Calculated properties

compound  symmetry  theory  remark  total magnetic moment per formula unit [μB]
NpTlRbBr6  P-31c  r2SCAN+rVV10  -  3.00
CaPtSn2O6  Cmmm  HSE06  -  0.00
Fe6NiCo  Cmmm  r²SCAN  another spin order may be lower  18.70
MnSbPoO6  Cc  r2SCAN+U  -  4.00
Ag5BiSeS3  P4/mbm  r2SCAN+rVV10  -  0.00
AgBa2P  Fm-3m  r2SCAN+rVV10  -  0.00
Nb3LaO6  P-62m  r²SCAN  -  0.00
Mn2CuRaO6  Cm  r²SCAN  -  0.00